hexagonal W$_{3}$MoTe$_{2}$Se$_{6}$ (space group P$\bar{6}$m2)
functional: r²SCAN + spin-orbit coupling
remark: The undoped crystal's own electrons and holes change the coefficient by 10 μV/K or more up to 10¹⁸ per cm³ at 600 K and up to 10¹⁹ at 900 K, and the second set's often at heavier doping and lower temperature too. Those values, of which some even have their sign reversed, hang on the gap, and on giving electrons and holes the same relaxation time. r2SCAN usually makes a gap too narrow. HSE06 gives these bands a gap of 1.08 eV
undoped Seebeck coefficient (600 K): -323 μV/K
undoped Seebeck coefficient (900 K): -268 μV/K

trigonal Ag$_{2}$Cr$_{2}$TiSe$_{6}$ (space group P$\bar{3}$1m)
functional: MACE-MPA-0 (machine-learned potential)
bulk modulus: 57 GPa

Sc2O2S (space group P-3m1)
functional: HSE
mean electron mass: 0.74 electron masses

CdGeAs$_{2}$(101) on AgAlSe$_{2}$(101), fit 2
functional: r²SCAN+rVV10 with dielectric-dependent hybrid r²SCAN band edges
remark: this method missed its lab check
valence offset (film less substrate): 0.82 eV
conduction offset (film less substrate): -1.50 eV

orthorhombic Fe$_{6}$NiPt (space group Cmmm)
functional: r²SCAN
interband ε2 (0.5 eV): 84
interband ε2 (0.75 eV): 57
interband ε2 (1 eV): 31
interband ε2 (1.25 eV): 23
interband ε2 (1.5 eV): 22
interband ε2 (2 eV): 16

orthorhombic Co$_{6}$Ge$_{2}$B (space group Amm2), (010) surface, terminated by Co over Ge
functional: r²SCAN
work function: 4.7 eV

ScAlN$_{2}$(010) [wurtzite (10-10)] grown on NdN(100), fit 2
functional: r²SCAN+rVV10
work of separation: 1.31 J/m²
shortest distance across: 2.26 Å
interface dipole: 0.219 eV

ZnAl2I8 (space group C2/m)
functional: r²SCAN+rVV10
quadrupole coupling size (Al): 3.72 MHz
highest NQR line (Al): 0.997 MHz

tetragonal Sn$_{2}$MoO$_{6}$ (space group P4$_{2}$/mnm)
functional: HSE
theoretical least direct gap: 1.91 eV
theoretical band gap with spin-orbit coupling: 1.91 eV
density: 6.71 g/cm³

L10 NiPt (space group P4/mmm)
functional: r²SCAN+rVV10
theoretical band gap: 0.0 eV
experimental value: Pt0.5Ni0.5 (alloy, disordered fcc, Fm-3m): band gap 0 eV (a metal, no gap)

orthorhombic Na$_{3}$Sr$_{2}$YbBiAs$_{2}$ (space group Amm2)
functional: HSE
theoretical band gap: 0.9 eV

tetragonal BaCo$_{2}$Sn$_{2}$ (space group I4/mmm), cell parameters taken from BaCo$_{2}$Ge$_{2}$
functional: GGA-PBEsol
density of states within about 0.2 eV of the Fermi level: 0.499 states/eV per atom

cubic PtAg$_{3}$ (space group Pm$\bar{3}$m), +2% (111) biaxial strain, out-of-plane dimension fixed
functional: GGA-PBEsol
density of states within about 0.2 eV of the Fermi level: 0.328 states/eV per atom
mean Fermi velocity: 8.566 10⁵ m/s
energy relative to the unstrained cell: 12.65 meV/atom
mean in-plane stress, positive in tension: 6.023 GPa

orthorhombic NdPS (space group Pnma), temp. 600 K
functional: r²SCAN
cubic forces at classical thermal displacements percent of harmonic: 23
four phonon percent of heat carrying phonons scattering: 8
tunnelling percent of conductivity: 7

Heusler Co2FeGe (space group Fm-3m)
functional: r²SCAN
density of states within about 0.2 eV of the Fermi level: 0.154 states/eV per atom
mean Fermi velocity: 9.837 10⁵ m/s
spin polarisation near the Fermi level: 96.78 %
shear modulus (Hill average): 102.2 GPa
Young's modulus (Hill average): 264.0 GPa
elastic constant C11: 299.4 GPa

rhombohedral Ag$_{2}$Mn$_{3}$Cl$_{8}$ (space group R$\bar{3}$m)
functional: HSE
sizes of the largest moments within atomic spheres (Mn): 4.51 μB